Computed values

SG4 gives BY3 (space group No. 166) a unit cell volume (hexagonal axes) of 309.9 Å³ and a number of formula units Z of 3.
r²SCAN predicts that A15 Ti3Hg (space group Pm-3n) has a unit cell volume of 138.6 Å³ and a number of formula units Z of 2.
GGA-PBEsol gives NO2TiY (space group No. 24) a unit cell volume of 226.1 Å³, a number of formula units Z of 4 and a volume per atom of 11.31 Å³.
HSE gives Mn15S15SrTe (space group No. 160) a unit cell volume (hexagonal axes) of 1793 Å³, a number of atoms in the cell of 96 and a volume per atom of 18.68 Å³.
SevenNet-l3i5 (machine-learned potential) gives HfMo2Si2Zr (space group No. 31) a unit cell volume of 202.1 Å³, a number of formula units Z of 2 and a volume per atom of 16.85 Å³.
HSE03 predicts that HfN2Pt3Zr4 (space group No. 69) has a unit cell volume of 669.3 Å³ and a number of formula units Z of 4.
GGA-PBEsol predicts that Sr3Ta2O8 (space group R-3m) has a unit cell volume (hexagonal axes) of 603.9 Å³ and a number of formula units Z of 3.
r²SCAN+rVV10 gives CdHgSe2TeZn (space group No. 8) a unit cell volume (Z = 4) of 678.7 Å³.
GGA-PBEsol gives Ag2GeHgSe4 (space group No. 121) a unit cell volume of 413.5 Å³ and a number of atoms in the cell of 16.
LDA gives barium metaniobate (space group No. 12) a unit cell volume (18 atoms) of 269.9 Å³.
GGA-PBEsol predicts that Ga6S7 (space group No. 156) has a unit cell volume of 279.4 Å³ and a number of formula units Z of 1.
GGA-PBE gives molybdenum(III) bromide (space group No. 59) a unit cell volume of 597.0 Å³, a number of formula units Z of 4 and a volume per atom of 37.31 Å³.
PET-OMAD-S (machine-learned potential) gives AlAsBSb (space group No. 160) a unit cell volume (hexagonal axes, 12 atoms) of 245.6 Å³.
r²SCAN predicts that Sc2Si (space group P4/nmm) has a unit cell volume (Z = 2) of 121.7 Å³.
GGA-PBEsol gives NaPb (space group No. 123) a unit cell volume of 55.01 Å³ and a number of formula units Z of 1.
r²SCAN+U gives RbK2CoF6 (space group R-3m) a unit cell volume (hexagonal axes) of 561.9 Å³ and a number of atoms in the cell of 30.
PET-OMat-S (machine-learned potential) gives Mg3CdSTe3 (space group R3m) a unit cell volume (hexagonal axes) of 763.6 Å³, a number of formula units Z of 3 and a volume per atom of 31.82 Å³.
r²SCAN+U+rVV10 predicts that AgFeO4Se (space group No. 62) has a unit cell volume (Z = 4) of 354.8 Å³.
MS-PBEl gives TiO (space group P-6m2) a unit cell volume (Z = 1) of 19.62 Å³.
r²SCAN predicts that Cu2HfSi2 (space group No. 139) has a unit cell volume (Z = 2) of 140.2 Å³.
PET-OMat-S (machine-learned potential) gives Al6Co2NiPtRh2 (space group No. 44) a unit cell volume (24 atoms) of 310.2 Å³.
PET-OMat-S (machine-learned potential) gives D024 Ni3Ti a unit cell volume of 186.5 Å³ and a number of formula units Z of 4.
LDA gives BHf4N3 (space group No. 221) a unit cell volume of 92.94 Å³, a number of atoms in the cell of 8 and a volume per atom of 11.62 Å³.
rVV10 gives Mo3Se6TaTe2 (space group No. 8) a unit cell volume of 552.6 Å³ and a number of formula units Z of 2.